DFT results

| Crystal | Space group | Functional | Result |
|---|---|---|---|
| Al1 Mo1 Nb2 | Immm | DFT-r2SCAN | volume of the unit cell 134.8 Å³; number of formula units Z 2 |
| O8 Sc1 Ta2 Y1 | P2 | DFT-PBEsol | volume of the unit cell (Z = 1) 144.9 Å³ |
| Li4Sr4Sb3As | Pm | DFT-r2SCAN | volume of the unit cell 317.8 Å³; number of formula units Z 1; volume per atom 26.48 Å³ |
| Ag2 Cu1 S2 Ta1 Te2 | Cmm2 | PET-OMat-S (machine-learned potential) | volume of the unit cell (16 atoms) 451.9 Å³; volume per atom 28.24 Å³ |
| B6 Lu2 Mg1 | P6/mmm | PET-MAD-S 1.6 (machine-learned potential) | volume of the unit cell 95.52 Å³; number of formula units Z 1 |
| Mg2 S4 Si1 | I-42m | DFT-r2SCAN | volume of the unit cell (14 atoms) 327.9 Å³; volume per atom 23.42 Å³ |
| P4 Ti1 V1 | Cm | DFT-r2SCAN | volume of the unit cell (12 atoms) 173.6 Å³ |
| NaWN2 | R-3m | rev-vdW-DF2 | volume of the unit cell (hexagonal axes, 12 atoms) 134.0 Å³ |
| Mo1 S1 Se1 | Pm | CHGNet 0.3.0+D3(BJ) (machine-learned potential) | volume of the unit cell (6 atoms) 110.7 Å³ |
| Co6 Pa8 Th1 | R-3 | DFT-r2SCAN | volume of the unit cell (hexagonal axes) 873.5 Å³; number of formula units Z 3; volume per atom 19.41 Å³ |
| Hf1 Nb1 Si12 Ta4 | I222 | DFT-r2SCAN | volume of the unit cell 528.3 Å³; number of formula units Z 2 |
| Si1 Ti1 | Cmmm | PET-OMAD-S (machine-learned potential) | volume of the unit cell 56.40 Å³; number of formula units Z 2 |
| Ag(BF4)F | I-4 | DFT-r2SCAN | volume of the unit cell (14 atoms) 173.0 Å³ |
| As1 F5 Mn1 Sr3 | P63mc | DFT-HSE06 | volume of the unit cell (Z = 2) 372.6 Å³ |
| Au8 Cu1 | I4/mmm | DFT-PBEsol | volume of the unit cell (Z = 2) 296.1 Å³ |
| Pd6 Sb1 Sn5 | Pmn21 | DFT-r2SCAN | volume of the unit cell (24 atoms) 472.6 Å³ |